Crystal; Space group; Functional; Result
Y2CS; R-3m; DFT (r2SCAN); "mean phonon frequency (Y) 165 cm-1; mean phonon frequency (C) 407 cm-1; mean phonon frequency (S) 246 cm-1"
Rb₂PoSe₄; C2/m; r2SCAN+rVV10; "mean phonon frequency (Rb) 74 cm-1; mean phonon frequency (Po) 75 cm-1; mean phonon frequency (Se) 122 cm-1"